Calculated properties

With DFT (r2SCAN), we obtain for Ba<sub>2</sub>EuCu<sub>3</sub>O<sub>6</sub> in P4/mmm, #123 a cell volume V (Z = 1) of 178.6 Å³.
With PBE+U, we obtain for ZrSiO<sub>4</sub> in F-43m, #216 a unit-cell volume (24 atoms) of 569.6 Å³ and a volume per atom of 23.74 Å³.
Calculations on C10H7F3N2O2S in P-1 with r²SCAN+rVV10 yield a unit cell volume of 506.5 Å³, a number of atoms in the cell of 50 and a volume per atom of 10.13 Å³.
Calculations on HfTiGe2Si2 in F222 with PET-MAD-S 1.6 (machine-learned potential) yield a cell volume of 382.6 Å³, a number of atoms in the cell of 24 and a volume per atom of 15.94 Å³.
Calculations on Rb<sub>2</sub>CuZn<sub>2</sub>Ga<sub>2</sub>AlS<sub>8</sub> in Cc, #9 with DFT (r2SCAN) yield a unit cell volume of 2912 Å³, a number of formula units Z of 8 and a volume per atom of 22.75 Å³.
With SevenNet-0 (machine-learned potential), we obtain for Ag<sub>6</sub>CuNiIn<sub>4</sub> in Cm, #8 a cell volume V of 439.4 Å³ and a number of atoms in the cell of 24.
With DFT (r2SCAN), we obtain for Hf<sub>4</sub>CN<sub>3</sub> in P4/mmm, #123 a unit cell volume (8 atoms) of 94.54 Å³.
With DFT (r2SCAN), we obtain for Ac<sub>2</sub>Al<sub>9</sub> in I4/mmm, #139 a cell volume (Z = 8) of 1922 Å³.
Calculations on NiGaSn in I4mm, #107 with DFT (PBEsol) yield a conventional cell volume of 102.2 Å³, a number of atoms in the cell of 6 and a volume per atom of 17.03 Å³.
Calculations on RbNaS in P4/nmm, #129 with DFT (r2SCAN) yield a unit cell volume (Z = 2) of 166.8 Å³.
With DFT (PBE), we obtain for GaAlPSb in Pmm2, #25 a unit cell volume of 102.2 Å³, a number of formula units Z of 1 and a volume per atom of 25.56 Å³.
Calculations on Rh<sub>2</sub>TiSn in I4/mmm, #139 with DFT (PBEsol) yield a conventional cell volume (8 atoms) of 122.1 Å³.
With r²SCAN+rVV10, we obtain for Ta<sub>3</sub>Br<sub>7</sub> in Cmce, #64 a unit-cell volume (80 atoms) of 2165 Å³ and a volume per atom of 27.06 Å³.
With B3LYP, we obtain for AlB2-type ScB<sub>2</sub> a unit-cell volume (Z = 1) of 30.36 Å³ and a volume per atom of 10.12 Å³.
Calculations on YNaSn<sub>2</sub>S<sub>4</sub> in P2/m, #10 with SevenNet-l3i5 (machine-learned potential) yield a conventional cell volume of 192.8 Å³, a number of formula units Z of 1 and a volume per atom of 24.10 Å³.
With DFT (PBEsol), we obtain for SrAgIn in P-62m, #189 a conventional cell volume of 235.2 Å³ and a number of atoms in the cell of 9.
With SevenNet-0 (machine-learned potential), we obtain for KYHf<sub>2</sub>O<sub>6</sub> in Amm2, #38 a conventional cell volume (20 atoms) of 280.7 Å³.
With DFT (PBE), we obtain for trigonal Te in P3<sub>1</sub>21, #152 a unit-cell volume (3 atoms) of 103.8 Å³.
With DFT (PBEsol), we obtain for Ag<sub>2</sub>S<sub>3</sub> in Fdd2, #43 a cell volume V (Z = 8) of 888.4 Å³.
Calculations on Cu<sub>8</sub>GeSe<sub>6</sub> in Cc, #9 with DFT (r2SCAN) yield a unit cell volume (60 atoms) of 1105 Å³.
With DFT (r2SCAN), we obtain for Al<sub>3</sub>N<sub>2</sub>As in Cmc2<sub>1</sub>, #36 a unit cell volume (Z = 4) of 321.8 Å³.
Calculations on Pb<sub>3</sub>SnS<sub>4</sub> in R-3m, #166 with PET-MAD-S 1.6 (machine-learned potential) yield a unit cell volume (hexagonal axes, Z = 3) of 631.2 Å³.
With DFT (PBE), we obtain for Th<sub>3</sub>Rh<sub>3</sub>Bi<sub>4</sub> in I-43d, #220 a unit-cell volume of 1008 Å³, a number of atoms in the cell of 40 and a volume per atom of 25.21 Å³.
With vdW-DF-C09, we obtain for HfSTe in P3m1, #156 a volume of the conventional unit cell (3 atoms) of 76.20 Å³.